{"formula": "MnFe₂Pt₂Ni₅", "sg": "P4/mmm, #123", "xc": "BEEF-vdW", "remark": "another spin order may be lower", "total magnetization [μB per formula unit]": 12.62}
{"formula": "TiGe₂O₆", "sg": "P4₂/mnm, #136", "xc": "HSEsol", "total magnetization [μB per formula unit]": 0.00}
{"formula": "Li₄Sr₂CaSi₂N₆", "sg": "Cm, #8", "xc": "DFT-r2SCAN", "total magnetization [μB per formula unit]": 0.00}
{"formula": "Ni₂MnFe", "sg": "Pmm2, #25", "xc": "DFT-r2SCAN", "remark": "another spin order may be lower", "total magnetization [μB per formula unit]": 7.35}
{"formula": "Co₂Pd₂Fe", "sg": "I4mm, #107", "xc": "HISS", "remark": "another spin order may be lower", "total magnetization [μB per formula unit]": 7.50}
{"formula": "Ba₄Cu₇Sc₂AlO₆", "sg": "I4/mmm, #139", "xc": "DFT-r2SCAN", "total magnetization [μB per formula unit]": 0.00}
{"formula": "HfZrFe7", "sg": "Cm", "xc": "DFT-PBEsol", "remark": "another spin order may be lower", "total magnetization [μB per formula unit]": 13.00}
{"formula": "LaRh5Si2", "sg": "Immm", "xc": "DFT-r2SCAN", "total magnetization [μB per formula unit]": 0.00}
{"formula": "Al6VGaO12", "sg": "R3", "xc": "DFT-PBEsol", "remark": "another spin order may be lower", "total magnetization [μB per formula unit]": 2.0}
{"formula": "Nb2VO5", "sg": "P1", "xc": "r2SCAN+U", "total magnetization [μB per formula unit]": 0.00}
{"formula": "Hf4Mo3Pt", "sg": "Im-3m", "xc": "DFT-PBE", "total magnetization [μB per formula unit]": 0.00}
{"formula": "CuPt₃O₄", "sg": "Pmmm, #47", "xc": "DFT-r2SCAN", "remark": "the magnetic order is undecided", "total magnetization [μB per formula unit]": 0.00}
{"formula": "Sr₂FeO₃Br", "sg": "P4/nmm, #129", "xc": "r2SCAN+U+rVV10", "total magnetization [μB per formula unit]": 0.00}
{"formula": "MnTiF6", "sg": "Fm-3m", "xc": "DD-r2SCANH", "remark": "other calculations of this phase find no net moment", "total magnetization [μB per formula unit]": 5.00}
{"formula": "PdFeTe₂Se₂", "sg": "P2/m, #10", "xc": "DFT (LDA)", "remark": "another spin order may be lower", "total magnetization [μB per formula unit]": 0.99}
{"formula": "VAg3", "sg": "Pm-3m", "xc": "DFT-HSE06", "remark": "another spin order may be lower", "total magnetization [μB per formula unit]": 3.70}
{"formula": "Fe₃Al₂Si₃O₁₂ garnet", "xc": "HSE06+D3", "remark": "D3 may have made this false", "total magnetization [μB per formula unit]": 4.0}
{"formula": "Y₅RhIn₄", "sg": "P4/mmm, #123", "xc": "DFT-r2SCAN", "total magnetization [μB per formula unit]": 0.18}
{"formula": "BaY₂O₂", "sg": "I4/mmm, #139", "xc": "r2SCAN+rVV10", "total magnetization [μB per formula unit]": 0.00}
{"formula": "Na₂NiMn₂O₆", "sg": "C2/m, #12", "xc": "r2SCAN+U", "total magnetization [μB per formula unit]": 4.00}
{"formula": "MnZnGa4O8", "sg": "F-43m", "xc": "DFT-PBEsol", "remark": "another spin order may be lower", "total magnetization [μB per formula unit]": 5.00}
{"formula": "NbP4", "sg": "C2/c", "xc": "DFT-r2SCAN", "total magnetization [μB per formula unit]": 0.00}
{"formula": "ScCoBi₇", "sg": "P6₃/mmc, #194", "xc": "r2SCAN+rVV10", "remark": "the magnetic order is undecided", "total magnetization [μB per formula unit]": 0.00}
{"formula": "L12 TiCo3", "sg": "Pm-3m", "xc": "SCAN", "remark": "doubtful", "total magnetization [μB per formula unit]": 2.90}
{"formula": "tungsten(VI) oxide (WO₃)", "sg": "Pnma, #62", "xc": "DFT-HSE06", "total magnetization [μB per formula unit]": 0.00}
{"formula": "L21 MnAu₂Al", "xc": "DFT-PBEsol", "total magnetization [μB per formula unit]": 3.83}
{"formula": "Ni2Rh3Hg2Zn3Al", "sg": "I4mm", "xc": "DFT-r2SCAN", "total magnetization [μB per formula unit]": 0.00}
{"formula": "AgBi(CO3)2", "sg": "R3m", "xc": "rev-vdW-DF2", "total magnetization [μB per formula unit]": 0.00}
{"formula": "TlCo3O6", "sg": "Cmcm", "xc": "DFT-r2SCAN", "total magnetization [μB per formula unit]": 0.00}
{"formula": "Na₂Sn(SH)₆", "sg": "R-3, #148", "xc": "r2SCAN+rVV10", "total magnetization [μB per formula unit]": 0.00}
{"formula": "Sm₂O₂(O₂)", "sg": "C2/m, #12", "xc": "DFT-r2SCAN", "remark": "4f moments left out", "total magnetization [μB per formula unit]": 0.00}
{"formula": "MgAuIn", "sg": "F-43m, #216", "xc": "DFT-r2SCAN", "total magnetization [μB per formula unit]": 0.00}